Simulation summary

Eu2PO3N [#12]; r2SCAN+rVV10; volume of the conventional unit cell: 371.3 Å³; number of formula units Z: 4
monoclinic SiAs [#12]; r2SCAN+rVV10; unit cell volume (Z = 12): 548.6 Å³
Na2SrSnSe4 [I-42m]; r2SCAN meta-GGA; unit cell volume (Z = 2): 463.4 Å³
AlYGeO5 [#55]; r2SCAN meta-GGA; unit cell volume (Z = 4): 339.2 Å³
RuCu2Al [F-43m]; HSE12s; unit-cell volume (16 atoms): 201.8 Å³; volume per atom: 12.61 Å³
SnGaScSrBaO3 [#129]; DFT (PBEsol); unit-cell volume (16 atoms): 295.0 Å³; volume per atom: 18.44 Å³
intermetallic PtIr [#59]; HSE06 hybrid DFT; unit cell volume (4 atoms): 58.17 Å³
platinum palladium silicide PtPdSi2 [#26]; DFT (PBE); conventional cell volume (8 atoms): 122.2 Å³
intermetallic MoCu6Zn [#123]; HSE06 hybrid DFT; unit cell volume: 101.9 Å³; number of atoms in the cell: 8
MoP [P-6m2]; PET-OMAD-S (machine-learned potential); volume of the conventional unit cell (Z = 1): 28.14 Å³; volume per atom: 14.07 Å³
scandium hafnium silicide Sc5Hf5Si6 [#38]; r2SCAN+rVV10; cell volume: 604.2 Å³; number of atoms in the cell: 32; volume per atom: 18.88 Å³
thorium gold germanide ThAu2Ge2 [#129]; r2SCAN+SOC; volume of the conventional unit cell (10 atoms): 204.8 Å³
Sc3Ir5Si2 [P4/mbm]; r2SCAN+rVV10; unit cell volume: 311.0 Å³; number of formula units Z: 2
PbCd3S4 [R3m]; optB88-vdW; cell volume (hexagonal axes, Z = 3): 686.7 Å³
Cd4Te3Se [#215]; r2SCAN meta-GGA; unit-cell volume: 268.6 Å³; number of formula units Z: 1; volume per atom: 33.58 Å³
Nb4AgNaBr4F24 [#2]; rev-vdW-DF2; volume of the unit cell (Z = 1): 597.0 Å³
Al [#63]; r2SCAN+SOC; volume of the unit cell (4 atoms): 69.01 Å³; volume per atom: 17.25 Å³
Ti2Sn3O10 [Cmm2]; HSE06 hybrid DFT; conventional cell volume: 679.8 Å³; number of formula units Z: 4; volume per atom: 11.33 Å³
Rb2CdSnTe4 [I-42m]; r2SCAN+rVV10; cell volume: 573.8 Å³; number of formula units Z: 2; volume per atom: 35.86 Å³
Y3Sb2Te3 [#139]; r2SCAN+rVV10; conventional cell volume: 477.6 Å³; number of atoms in the cell: 16
lanthanum manganese selenide La4MnSe7 [#8]; r2SCAN+rVV10; conventional cell volume: 670.6 Å³; number of formula units Z: 2
PbIF [P4/nmm]; vdW-DF-cx; unit cell volume: 155.7 Å³; number of atoms in the cell: 6; volume per atom: 25.95 Å³
scandium indium aluminum nitride Sc2InAl3N6 [#164]; r2SCAN meta-GGA; unit cell volume (12 atoms): 120.5 Å³
Al2Ga5P4As3 [#160]; GFN1-xTB (tight binding); conventional cell volume (hexagonal axes, 42 atoms): 947.6 Å³